Simulation summary

- In2Se3-tet on MoSe2: r²SCAN+rVV10 binding energy per unit area 14.45 meV Å⁻², interfacial distance 3.508 Å, interlayer dipole step -0.015 eV
- ZrSeS on MoTeSe: r²SCAN+rVV10 binding energy per unit area 15.3 meV Å⁻², interfacial distance 3.38 Å, interlayer dipole step 0.0559 eV